First-principles data

LAK predicts that chalcopyrite AgInSe2 has a unit cell volume (Z = 4) of 476.5 Å³.
DFT (PBE) predicts that WV3O8 [Cmmm, No. 65] has a unit cell volume (24 atoms) of 251.4 Å³.
MS2 gives RhAl [P2_13, No. 198] a unit cell volume of 109.3 Å³ and a number of formula units Z of 4.
DFT (r2SCAN) predicts that Hf2Zr3N6 [C2/m, No. 12] has a unit cell volume (22 atoms) of 279.0 Å³ and a volume per atom of 12.68 Å³.
DFT (PBEsol) gives SrCaMgPSb [Cmc2_1, No. 36] a unit cell volume of 555.1 Å³ and a number of atoms in the cell of 20.
PET-OMat-S (machine-learned potential) gives HfCrPt4 [Pmmm, No. 47] (remark: not the ground state) a unit cell volume (Z = 1) of 95.83 Å³.
DFT (r2SCAN) gives L21 Co2CrIn a unit cell volume (16 atoms) of 218.6 Å³.
DFT (LDA) gives α-RbAlF4 [P4/mbm, No. 127] a unit cell volume (Z = 2) of 155.1 Å³.